Computed values

When ScFe22B6 (Fm-3m) is calculated with DFT-r2SCAN, the Fermi-level DOS projected onto Sc 3d orbitals (per eV per Sc atom) is 0.31, the Fermi-level DOS projected onto Fe 3d orbitals (per eV per Fe atom) is 0.50 and the Fermi-level DOS projected onto B 2p orbitals (per eV per B atom) is 0.15.

When Rh2NiGe (Fmmm) is calculated with DFT-r2SCAN, the Fermi-level DOS projected onto Rh 4d orbitals (per eV per Rh atom) is 0.81, the Fermi-level DOS projected onto Ni 3d orbitals (per eV per Ni atom) is 0.88, the Fermi-level DOS projected onto Ge 4s orbitals (per eV per Ge atom) is 0.11 and the Fermi-level DOS projected onto Ge 4p orbitals (per eV per Ge atom) is 0.14.

When Nb2GaB (P6_3/mmc) is calculated with DFT-r2SCAN, the Fermi-level DOS projected onto Nb 4d orbitals (per eV per Nb atom) is 0.40, the Fermi-level DOS projected onto Ga 4s orbitals (per eV per Ga atom) is 0.006, the Fermi-level DOS projected onto Ga 4p orbitals (per eV per Ga atom) is 0.11 and the Fermi-level DOS projected onto B 2p orbitals (per eV per B atom) is 0.022.

We ran DFT-r2SCAN on HfTiFeIr (F-43m) and found that its Fermi-level DOS projected onto Hf 5d orbitals (per eV per Hf atom) is 0.34, its Fermi-level DOS projected onto Ti 3d orbitals (per eV per Ti atom) is 0.47, its Fermi-level DOS projected onto Fe 3d orbitals (per eV per Fe atom) is 0.32 and its Fermi-level DOS projected onto Ir 5d orbitals (per eV per Ir atom) is 0.11.

We ran DFT-r2SCAN on LaMg2Pd (Cmcm) and found that its Fermi-level DOS projected onto La 5d orbitals (per eV per La atom) is 1.05, its Fermi-level DOS projected onto La 4f orbitals (per eV per La atom) is 0.10 and its Fermi-level DOS projected onto Pd 4d orbitals (per eV per Pd atom) is 0.10.

We ran DFT-r2SCAN on ScCo2Ge2 (I4/mmm) and found that its Fermi-level DOS projected onto Sc 3d orbitals (per eV per Sc atom) is 0.58, its Fermi-level DOS projected onto Co 3d orbitals (per eV per Co atom) is 0.51, its Fermi-level DOS projected onto Ge 4s orbitals (per eV per Ge atom) is 0.017 and its Fermi-level DOS projected onto Ge 4p orbitals (per eV per Ge atom) is 0.14.

We ran DFT-r2SCAN on SrCu2Ge (P63/mmc) and found that its Fermi-level DOS projected onto Sr 4d orbitals (per eV per Sr atom) is 0.50, its Fermi-level DOS projected onto Cu 3d orbitals (per eV per Cu atom) is 0.076, its Fermi-level DOS projected onto Ge 4s orbitals (per eV per Ge atom) is 0.031 and its Fermi-level DOS projected onto Ge 4p orbitals (per eV per Ge atom) is 0.29.

When SrRh2SnSb (P4/nmm) is calculated with DFT-r2SCAN, the Fermi-level DOS projected onto Sr 4d orbitals (per eV per Sr atom) is 0.52, the Fermi-level DOS projected onto Rh 4d orbitals (per eV per Rh atom) is 0.82, the Fermi-level DOS projected onto Sn 5s orbitals (per eV per Sn atom) is 0.039, the Fermi-level DOS projected onto Sn 5p orbitals (per eV per Sn atom) is 0.60, the Fermi-level DOS projected onto Sb 5s orbitals (per eV per Sb atom) is 0.051 and the Fermi-level DOS projected onto Sb 5p orbitals (per eV per Sb atom) is 0.49.

We ran DFT-r2SCAN on V3SiC (Pnma) and found that its Fermi-level DOS projected onto V 3d orbitals (per eV per V atom) is 0.79, its Fermi-level DOS projected onto Si 3p orbitals (per eV per Si atom) is 0.046 and its Fermi-level DOS projected onto C 2p orbitals (per eV per C atom) is 0.052.

When Mg9InSn2 (P4/mmm) is calculated with DFT-r2SCAN, the Fermi-level DOS projected onto In 5s orbitals (per eV per In atom) is 0.043, the Fermi-level DOS projected onto In 5p orbitals (per eV per In atom) is 0.66, the Fermi-level DOS projected onto Sn 5s orbitals (per eV per Sn atom) is 0.028 and the Fermi-level DOS projected onto Sn 5p orbitals (per eV per Sn atom) is 0.37.

We ran DFT-r2SCAN on Zr4IrZn3 (Pmmm) and found that its Fermi-level DOS projected onto Zr 4d orbitals (per eV per Zr atom) is 0.79, its Fermi-level DOS projected onto Ir 5d orbitals (per eV per Ir atom) is 0.58 and its Fermi-level DOS projected onto Zn 3d orbitals (per eV per Zn atom) is 0.009.

When La2MgAu4Si3 (P-4m2) is calculated with DFT-r2SCAN, the Fermi-level DOS projected onto La 5d orbitals (per eV per La atom) is 0.65, the Fermi-level DOS projected onto La 4f orbitals (per eV per La atom) is 0.091, the Fermi-level DOS projected onto Au 5d orbitals (per eV per Au atom) is 0.084 and the Fermi-level DOS projected onto Si 3p orbitals (per eV per Si atom) is 0.29.

When Pd4CuIn (C2/m) is calculated with DFT-r2SCAN, the Fermi-level DOS projected onto Pd 4d orbitals (per eV per Pd atom) is 0.30, the Fermi-level DOS projected onto Cu 3d orbitals (per eV per Cu atom) is 0.12, the Fermi-level DOS projected onto In 5s orbitals (per eV per In atom) is 0.096 and the Fermi-level DOS projected onto In 5p orbitals (per eV per In atom) is 0.28.

We ran DFT-r2SCAN on Fe3CoP4 (Pm) and found that its Fermi-level DOS projected onto Fe 3d orbitals (per eV per Fe atom) is 0.29, its Fermi-level DOS projected onto Co 3d orbitals (per eV per Co atom) is 0.29 and its Fermi-level DOS projected onto P 3p orbitals (per eV per P atom) is 0.064.

We ran DFT-r2SCAN on MoRhIr4 (Cmmm) and found that its Fermi-level DOS projected onto Mo 4d orbitals (per eV per Mo atom) is 0.61, its Fermi-level DOS projected onto Rh 4d orbitals (per eV per Rh atom) is 0.50 and its Fermi-level DOS projected onto Ir 5d orbitals (per eV per Ir atom) is 0.62.

We ran DFT-r2SCAN on LaMgCu4 (F-43m) and found that its Fermi-level DOS projected onto La 5d orbitals (per eV per La atom) is 0.81, its Fermi-level DOS projected onto La 4f orbitals (per eV per La atom) is 0.15 and its Fermi-level DOS projected onto Cu 3d orbitals (per eV per Cu atom) is 0.12.

We ran DFT-r2SCAN on Pt3CuZn2 (P4/mmm) and found that its Fermi-level DOS projected onto Pt 5d orbitals (per eV per Pt atom) is 0.26, its Fermi-level DOS projected onto Cu 3d orbitals (per eV per Cu atom) is 0.20 and its Fermi-level DOS projected onto Zn 3d orbitals (per eV per Zn atom) is 0.009.

We ran DFT-r2SCAN on La4Ag3Au2 (P-3m1) and found that its Fermi-level DOS projected onto La 5d orbitals (per eV per La atom) is 0.99, its Fermi-level DOS projected onto La 4f orbitals (per eV per La atom) is 0.14, its Fermi-level DOS projected onto Ag 4d orbitals (per eV per Ag atom) is 0.048 and its Fermi-level DOS projected onto Au 5d orbitals (per eV per Au atom) is 0.070.

When Zr12AgAl3 (P4/mmm) is calculated with DFT-r2SCAN, the Fermi-level DOS projected onto Zr 4d orbitals (per eV per Zr atom) is 1.00, the Fermi-level DOS projected onto Ag 4d orbitals (per eV per Ag atom) is 0.099 and the Fermi-level DOS projected onto Al 3p orbitals (per eV per Al atom) is 0.21.

When CrMnFeSi (F-43m) is calculated with DFT-r2SCAN, the Fermi-level DOS projected onto Cr 3d orbitals (per eV per Cr atom) is 1.81, the Fermi-level DOS projected onto Mn 3d orbitals (per eV per Mn atom) is 0.53, the Fermi-level DOS projected onto Fe 3d orbitals (per eV per Fe atom) is 1.04 and the Fermi-level DOS projected onto Si 3p orbitals (per eV per Si atom) is 0.10.

We ran DFT-r2SCAN on HfRuRhGe (I-4m2) and found that its Fermi-level DOS projected onto Hf 5d orbitals (per eV per Hf atom) is 0.20, its Fermi-level DOS projected onto Ru 4d orbitals (per eV per Ru atom) is 0.30, its Fermi-level DOS projected onto Rh 4d orbitals (per eV per Rh atom) is 0.24, its Fermi-level DOS projected onto Ge 4s orbitals (per eV per Ge atom) is 0.019 and its Fermi-level DOS projected onto Ge 4p orbitals (per eV per Ge atom) is 0.15.

When Na3Mn2InSe6 (C2/m) is calculated with DFT-r2SCAN, the Fermi-level DOS projected onto Mn 3d orbitals (per eV per Mn atom) is 0.55, the Fermi-level DOS projected onto In 5s orbitals (per eV per In atom) is 0.004, the Fermi-level DOS projected onto In 5p orbitals (per eV per In atom) is 0.052 and the Fermi-level DOS projected onto Se 4p orbitals (per eV per Se atom) is 0.55.

We ran DFT-r2SCAN on Sr6Au3Zn (P2_1/m) and found that its Fermi-level DOS projected onto Sr 4d orbitals (per eV per Sr atom) is 0.69, its Fermi-level DOS projected onto Au 5d orbitals (per eV per Au atom) is 0.033 and its Fermi-level DOS projected onto Zn 3d orbitals (per eV per Zn atom) is 0.005.

We ran r2SCAN+rVV10 on Ba8Rh3Pd (R-3m) and found that its Fermi-level DOS projected onto Ba 5d orbitals (per eV per Ba atom) is 0.68, its Fermi-level DOS projected onto Rh 4d orbitals (per eV per Rh atom) is 0.15 and its Fermi-level DOS projected onto Pd 4d orbitals (per eV per Pd atom) is 0.045.

We ran DFT-r2SCAN on Ca2RhTiO6 (P21/c) and found that its Fermi-level DOS projected onto Ca 3d orbitals (per eV per Ca atom) is 0.040, its Fermi-level DOS projected onto Rh 4d orbitals (per eV per Rh atom) is 2.05, its Fermi-level DOS projected onto Ti 3d orbitals (per eV per Ti atom) is 0.045 and its Fermi-level DOS projected onto O 2p orbitals (per eV per O atom) is 0.29.

When BaSrAg10 (Pmmm) is calculated with DFT-r2SCAN, the Fermi-level DOS projected onto Ba 5d orbitals (per eV per Ba atom) is 0.86, the Fermi-level DOS projected onto Sr 4d orbitals (per eV per Sr atom) is 0.61 and the Fermi-level DOS projected onto Ag 4d orbitals (per eV per Ag atom) is 0.050.

We ran DFT-r2SCAN on Y2MnRh4Ge3 (P-4m2) and found that its Fermi-level DOS projected onto Y 4d orbitals (per eV per Y atom) is 0.60, its Fermi-level DOS projected onto Mn 3d orbitals (per eV per Mn atom) is 0.39, its Fermi-level DOS projected onto Rh 4d orbitals (per eV per Rh atom) is 0.37, its Fermi-level DOS projected onto Ge 4s orbitals (per eV per Ge atom) is 0.040 and its Fermi-level DOS projected onto Ge 4p orbitals (per eV per Ge atom) is 0.38.

We ran DFT-r2SCAN on Ta2V3Mn (R-3m) and found that its Fermi-level DOS projected onto Ta 5d orbitals (per eV per Ta atom) is 0.23, its Fermi-level DOS projected onto V 3d orbitals (per eV per V atom) is 0.41 and its Fermi-level DOS projected onto Mn 3d orbitals (per eV per Mn atom) is 0.39.

When Zn5In (P4/mmm) is calculated with DFT-r2SCAN, the Fermi-level DOS projected onto Zn 3d orbitals (per eV per Zn atom) is 0.007, the Fermi-level DOS projected onto In 5s orbitals (per eV per In atom) is 0.089 and the Fermi-level DOS projected onto In 5p orbitals (per eV per In atom) is 0.27.

When LaTh4Se5 (C2/m) is calculated with r2SCAN+rVV10, the Fermi-level DOS projected onto La 5d orbitals (per eV per La atom) is 0.71, the Fermi-level DOS projected onto La 4f orbitals (per eV per La atom) is 0.18, the Fermi-level DOS projected onto Th 6d orbitals (per eV per Th atom) is 0.74, the Fermi-level DOS projected onto Th 5f orbitals (per eV per Th atom) is 0.49 and the Fermi-level DOS projected onto Se 4p orbitals (per eV per Se atom) is 0.043.

When Ti2Pd9Bi (P4/mmm) is calculated with DFT-r2SCAN, the Fermi-level DOS projected onto Ti 3d orbitals (per eV per Ti atom) is 0.74, the Fermi-level DOS projected onto Pd 4d orbitals (per eV per Pd atom) is 0.21, the Fermi-level DOS projected onto Bi 6s orbitals (per eV per Bi atom) is 0.019 and the Fermi-level DOS projected onto Bi 6p orbitals (per eV per Bi atom) is 1.06.

When La2Au3InGa4 (P-4m2) is calculated with DFT-r2SCAN, the Fermi-level DOS projected onto Ga 4p orbitals (per eV per Ga atom) is 0.30.